trigonal In<sub>2</sub>Hf<sub>4</sub>CO (#164) by PET-OMat-S (machine-learned potential) => minimum optical phonon frequency ω<sub>min</sub> at the Γ point (imaginary modes negative) 43.57 cm^-1
Ba4Hf3TiO11 (P4mm) by MACE-MPA-0 (machine-learned potential) => minimum optical phonon frequency ω<sub>min</sub> at the Γ point (imaginary modes negative) 78.38 cm^-1
orthorhombic Si<sub>2</sub>CSn (#42), biaxial ε<sub>∥</sub> = +1.5%, (010) plane by r2SCAN => minimum optical phonon frequency ω<sub>min</sub> at the Γ point (imaginary modes negative) 135.6 cm^-1
tetragonal CdFe<sub>2</sub>Si (#123) by PBEsol => minimum optical phonon frequency ω<sub>min</sub> at the Γ point (imaginary modes negative) 120.9 cm^-1
rhombohedral Al<sub>2</sub>B<sub>5</sub>N<sub>6</sub>P (#160) by PET-MAD-S 1.6 (machine-learned potential) => minimum optical phonon frequency ω<sub>min</sub> at the Γ point (imaginary modes negative) 115.1 cm^-1
orthorhombic molybdenum diphosphide (#36), biaxial ε<sub>∥</sub> = +2%, (100) plane by LDA => minimum optical phonon frequency ω<sub>min</sub> at the Γ point (imaginary modes negative) 212.3 cm^-1
HfMgTi2Sb2 (I4mm) by PBEsol => minimum optical phonon frequency ω<sub>min</sub> at the Γ point (imaginary modes negative) 72.50 cm^-1
orthorhombic magnesium carbodiimide (#62) by r2SCAN => minimum optical phonon frequency ω<sub>min</sub> at the Γ point (imaginary modes negative) 113.7 cm^-1, direction-averaged lattice contribution to the thermal conductivity at 300 K 13.42 W m-1 K-1, lattice thermal conductivity (κ<sub>xx</sub> + κ<sub>yy</sub> + κ<sub>zz</sub>)/3 at 300 K with one isotope per element 13.87 W m-1 K-1
cubic Ru<sub>2</sub>Si (#225) by PBEsol => minimum optical phonon frequency ω<sub>min</sub> at the Γ point (imaginary modes negative) 190.3 cm^-1
trigonal In<sub>2</sub>NP (#156), biaxial ε<sub>∥</sub> = +0.75%, (0001) plane by SevenNet-0+D3(BJ) (machine-learned potential) => minimum optical phonon frequency ω<sub>min</sub> at the Γ point (imaginary modes negative) 23.83 cm^-1
hexagonal Pt<sub>3</sub>B (#182) by PET-OMAD-S (machine-learned potential) => minimum optical phonon frequency ω<sub>min</sub> at the Γ point (imaginary modes negative) 40.62 cm^-1
orthorhombic Ni<sub>4</sub>Mg<sub>2</sub>AsP<sub>3</sub> (#38), sheared by +5.4% between the [100] and [001] axes by MACE-MPA-0 (machine-learned potential) => minimum optical phonon frequency ω<sub>min</sub> at the Γ point (imaginary modes negative) 38.67 cm^-1